DFT results

Formula & Symmetry & System & Functional & Remark & Result \\
\hline
B19 TiAu martensite & - & - & PBEsol+DMFT & - & Sommerfeld coefficient 14.964 mJ/(mol K²) \\
Sc$_{5}$Mg$_{2}$Pd$_{2}$Ga & P4/mbm, no. 127 & - & r2SCAN meta-GGA & - & E_above_hull 43 meV per atom; cohesive energy per atom 3.97 eV per atom; D(E$_{F}$) 0.79 per eV per atom; γ$_{bare}$ 18.7 mJ/(mol K²); mass density 4.33 g/cm³ \\
PbHfS$_{3}$ & Pnma, no. 62 & - & r2SCAN+rVV10 & - & molar heat capacity at constant volume at 50 K 40.0 J/(mol K); molar heat capacity at constant volume at 100 K 74.0 J/(mol K); molar heat capacity at constant volume at 200 K 105.5 J/(mol K); molar heat capacity at constant volume at 298 K 115.5 J/(mol K); molar heat capacity at constant volume at 600 K 122.5 J/(mol K); molar heat capacity at constant volume at 1000 K 124.0 J/(mol K) \\
MgAu$_{8}$Ge$_{2}$ & C2/m, no. 12 & - & r2SCAN meta-GGA & - & E_above_hull 93 meV per atom; cohesive energy per atom 3.41 eV per atom; D(E$_{F}$) 0.33 per eV per atom; γ$_{bare}$ 8.6 mJ/(mol K²); mass density 14.36 g/cm³; formation energy with SOC -0.064 eV per atom \\
PrPdHg & P$\bar{6}$2m, no. 189 & - & r2SCAN meta-GGA & 4f levels left out & E_above_hull 0.0 meV per atom; D(E$_{F}$) 0.67 per eV per atom; γ$_{bare}$ 4.77 mJ/(mol K²); mass density 10.71 g/cm³; formation energy with SOC -0.763 eV per atom \\
Mg8Pd2Pt & C2/m & - & r2SCAN meta-GGA & - & E_above_hull 34 meV per atom; cohesive energy per atom 3.00 eV per atom; D(E$_{F}$) 0.32 per eV per atom; γ$_{bare}$ 8.2 mJ/(mol K²); mass density 4.92 g/cm³; formation energy with SOC -0.481 eV per atom \\
(1 1 0) ScHfIrCo surface & F$\bar{4}$3m, no. 216 & 4.5 Å film & PBEsol+DMFT & - & Sommerfeld coefficient 12.672 mJ/(mol K²) \\
HfZrC2 & P4/mmm & - & PET-OMAD-S (machine-learned potential) & - & α$_{V}$/3 (300 K) 5.268 ppm/°C; thermodynamic Grüneisen parameter γ$_{th}$ at 300 K 1.397; constant-pressure heat capacity at 300 K 76.88 J/(mol K); absolute entropy at 298.15 K 76.12 J/(mol K) \\
Ba$_{3}$SeF$_{3}$ & R$\bar{3}$, no. 148 & - & r2SCAN+rVV10 & - & molar heat capacity at constant volume at 50 K 65.8 J/(mol K); molar heat capacity at constant volume at 100 K 124.6 J/(mol K); molar heat capacity at constant volume at 200 K 158.9 J/(mol K); molar heat capacity at constant volume at 298 K 167.3 J/(mol K); molar heat capacity at constant volume at 600 K 172.9 J/(mol K); molar heat capacity at constant volume at 1000 K 173.6 J/(mol K) \\
Y2Sc3PuS6 & C2/m & - & r2SCAN meta-GGA & - & E_above_hull 21 meV per atom; cohesive energy per atom 5.61 eV per atom; D(E$_{F}$) 0.48 per eV per atom; γ$_{bare}$ 13.6 mJ/(mol K²); mass density 5.30 g/cm³; formation energy with SOC -2.161 eV per atom \\
CaY$_{2}$Zn & P4mm, no. 99 & - & r2SCAN meta-GGA & - & E_above_hull 88 meV per atom; cohesive energy per atom 3.07 eV per atom; D(E$_{F}$) 0.80 per eV per atom; γ$_{bare}$ 7.52 mJ/(mol K²); mass density 3.95 g/cm³ \\
V$_{13}$Fe$_{2}$ & P$\bar{1}$, no. 2 & - & r2SCAN meta-GGA & - & E_above_hull 6 meV per atom; cohesive energy per atom 4.71 eV per atom; D(E$_{F}$) 0.97 per eV per atom; γ$_{bare}$ 34.4 mJ/(mol K²); mass density 6.68 g/cm³ \\
FeVSe$_{4}$ & Cm, no. 8 & - & r2SCAN+rVV10 & - & E_above_hull 45 meV per atom; cohesive energy per atom 4.00 eV per atom; D(E$_{F}$) 0.28 per eV per atom; γ$_{bare}$ 3.96 mJ/(mol K²); mass density 5.98 g/cm³ \\
Sc$_{2}$ZrPt$_{9}$ & P4/mmm, no. 123 & - & r2SCAN meta-GGA & - & E_above_hull 0.0 meV per atom; cohesive energy per atom 6.53 eV per atom; D(E$_{F}$) 0.55 per eV per atom; γ$_{bare}$ 15.5 mJ/(mol K²); mass density 16.85 g/cm³; formation energy with SOC -1.096 eV per atom \\
(0 0 1) NiGe surface & P4/nmm, no. 129 & 14.4 Å film & PBEsol+DMFT & - & Sommerfeld coefficient 4.204 mJ/(mol K²) \\
CrFe$_{2}$Ni$_{6}$ & Fmmm, no. 69 & - & r2SCAN meta-GGA & - & E_above_hull 96 meV per atom; cohesive energy per atom 4.55 eV per atom; D(E$_{F}$) 0.74 per eV per atom; γ$_{bare}$ 15.66 mJ/(mol K²); mass density 8.63 g/cm³ \\
CaPt$_{3}$Al$_{6}$ & P2$_{1}$/m, no. 11 & - & r2SCAN meta-GGA & - & E_above_hull 67 meV per atom; cohesive energy per atom 4.98 eV per atom; D(E$_{F}$) 0.28 per eV per atom; γ$_{bare}$ 6.5 mJ/(mol K²); mass density 7.46 g/cm³; formation energy with SOC -0.907 eV per atom \\
Mg2ZnIn2 & Amm2 & - & r2SCAN meta-GGA & - & E_above_hull 69 meV per atom; cohesive energy per atom 2.00 eV per atom; D(E$_{F}$) 0.38 per eV per atom; γ$_{bare}$ 4.45 mJ/(mol K²); mass density 5.34 g/cm³ \\
YAu3Si2 & C2/m & - & r2SCAN meta-GGA & - & E_above_hull 27 meV per atom; cohesive energy per atom 4.46 eV per atom; D(E$_{F}$) 0.32 per eV per atom; γ$_{bare}$ 4.56 mJ/(mol K²); mass density 10.79 g/cm³; formation energy with SOC -0.525 eV per atom \\
Co$_{2}$PtSn$_{4}$ & R$\bar{3}$m, no. 166 & - & r2SCAN meta-GGA & - & E_above_hull 88 meV per atom; cohesive energy per atom 4.13 eV per atom; D(E$_{F}$) 0.52 per eV per atom; γ$_{bare}$ 8.54 mJ/(mol K²); mass density 9.91 g/cm³; formation energy with SOC -0.091 eV per atom \\
CuP$_{2}$MoSe$_{6}$ & C2/m, no. 12 & - & PBEsol+DMFT & - & Sommerfeld coefficient 18.25 mJ/(mol K²) \\
Na$_{4}$Pb & I4/m, no. 87 & - & r2SCAN meta-GGA & - & E_above_hull 18 meV per atom; cohesive energy per atom 1.61 eV per atom; D(E$_{F}$) 0.22 per eV per atom; γ$_{bare}$ 2.55 mJ/(mol K²); mass density 3.33 g/cm³; formation energy with SOC -0.203 eV per atom \\
La2CoCu & P4/mmm & - & r2SCAN meta-GGA & - & E_above_hull 84 meV per atom; cohesive energy per atom 4.15 eV per atom; D(E$_{F}$) 0.79 per eV per atom; γ$_{bare}$ 7.40 mJ/(mol K²); mass density 7.06 g/cm³ \\
Y3BiSe & Pnma & - & r2SCAN+rVV10 & - & E_above_hull 28 meV per atom; cohesive energy per atom 4.92 eV per atom; D(E$_{F}$) 0.48 per eV per atom; γ$_{bare}$ 5.70 mJ/(mol K²); mass density 6.73 g/cm³; formation energy with SOC -1.248 eV per atom \\